DFT results

Within DFT-HSE06, monoclinic TlSbF4 (C2) ((001) in-plane biaxial strain of +2%) is found to have a frequency of the lowest Γ-point optical mode (negative values denote imaginary frequencies) of 37.92 cm^-1.
Within DFT-r2SCAN, tetragonal LaFe2B2 (I4/mmm) is found to have an average Bader volume of La of 20.7 Å³, an average Bader volume of Fe of 11.3 Å³ and an average Bader volume of B of 12.6 Å³.
Within HSE06 + spin-orbit coupling, rhombohedral CdAlBiTe (R3m) is found to have a number density of carriers of each sign without doping at 300 K of 5.7e+16 cm^-3, a number density of carriers of each sign without doping at 600 K of 5e+17 cm^-3 and a number density of carriers of each sign without doping at 900 K of 1.7e+18 cm^-3.
triclinic NaLiLu2(NO3)8 (P1) was studied in DFT-HSE06, where its average volume per atom equals 12.8 Å3/atom.
Within DFT-r2SCAN, the Mo(3d) photoemission peak of tetragonal TaMoN (P4/nmm) (reference: molybdenum, in space group 229) is found to have an E_B referred to the Fermi level of 227.63 eV, a chemical shift of the core level of -0.27 eV, a core-level shift excluding final-state screening of -0.34 eV and a BE shift due to core-hole screening of 0.07 eV.
tetragonal ThPS (P4/nmm) was studied in derived from the RPA on the volume (on r²SCAN's orbitals), where its thorium density in the compound from the random-phase approximation equals 6.03 g/cm^3.
A neutral Te vacancy (V(Te)) in rhombohedral ordered Sn0.75Ge0.25Te (R3m) (9b position, fractional coordinates (0.16, 0.84, 0.52), tellurium-rich conditions) was studied in r²SCAN+rVV10, where its change in total magnetization equals 0.0 Bohr magnetons.
O vacancy in BiAuO3 (Pnma) (site 8d at 0.12 0.55 0.69) was studied in DFT-HSE06 (remark: further charges may be stable), where its (+/0) thermodynamic transition level above the valence band edge equals 0.87 eV and its (+/0) thermodynamic transition level below the conduction band edge equals 1.15 eV.
Cr on the Ti site (Cr(Ti)) (site 2 of 2) in triclinic Ti2WMoC3 (P1) (1 out of 8) was studied in DFT-r2SCAN, where its energy of substitution equals 2.67 eV.
tetragonal VPd2Pt (P4/mmm) was studied in RPA@PBEsol (remark: doubtful: it includes the strain energy of another functional's geometry), where its energy relative to the composition-weighted average of VPt3 and VPd3 in their Pm-3m forms equals -1.953 meV/atom.
Within DFT-r2SCAN, Lu2Cu(SO4)2(TeO3)2 (P-1) (at 300 K) is found to have a v_median of heat carriers along the axis of largest κ of 2.0 km/s and a median relaxation time τ of the heat carriers in the direction of maximum thermal conductivity of 9.3 ps.
W(110) on ZrO2(100) (polar orthorhombic hafnia structure) was studied in r²SCAN+rVV10 with HSE06 band edges, where its n-type Schottky barrier equals 1.41 eV.